According to MACE-MPA-0 (machine-learned potential), rhombohedral TiWCo4 (R-3m, no. 166) has a unit cell volume (hexagonal axes) of 442.2 Å³, a number of atoms in the cell of 36 and a volume per atom of 12.28 Å³.
According to r2SCAN meta-GGA, monoclinic Zr2TiSiO8 (P2, no. 3) has a cell volume V of 127.7 Å³, a number of formula units Z of 1 and a volume per atom of 10.64 Å³.
At the MACE-MPA-0 (machine-learned potential) level, Ni8N (Fm-3m) shows a cell volume V of 373.0 Å³ and a number of atoms in the cell of 36.
At the r2SCAN+D4 level, rock-salt KCl (Fm-3m) shows a unit-cell volume of 246.4 Å³ and a number of atoms in the cell of 8.
According to r2SCAN meta-GGA, orthorhombic NbMoNi3Al3 (Pmm2, no. 25) has a unit cell volume (Z = 1) of 106.9 Å³.
According to r2SCAN meta-GGA, tetragonal MnFeGa2 (P4/mmm, no. 123) has a volume of the unit cell of 53.72 Å³ and a number of atoms in the cell of 4.
At the r2SCAN meta-GGA level, rhombohedral In4TiO8 (R3, no. 146) shows a volume of the unit cell (hexagonal axes, Z = 9) of 1513 Å³.
At the PET-OMAD-S (machine-learned potential) level, antiperovskite Cr3GaN (Pm-3m) shows a unit cell volume of 53.86 Å³, a number of formula units Z of 1 and a volume per atom of 10.77 Å³.
According to PET-OMAD-S (machine-learned potential), cubic Zr3TiC4 (Pm-3m, no. 221) has a cell volume of 96.69 Å³, a number of formula units Z of 1 and a volume per atom of 12.09 Å³.
At the HSE06 hybrid DFT level, monoclinic Cu2Al2Te3Se (C2, no. 5) shows a cell volume of 418.5 Å³ and a number of formula units Z of 2.
At the r2SCAN+rVV10 level, cubic Ba2CrSbO6 (Fm-3m, no. 225) shows a volume of the conventional unit cell of 518.8 Å³ and a number of atoms in the cell of 40.
According to HSE06+D3, rhombohedral Zn4BeTe5 (R3m, no. 160) has a unit cell volume (hexagonal axes, 30 atoms) of 789.9 Å³.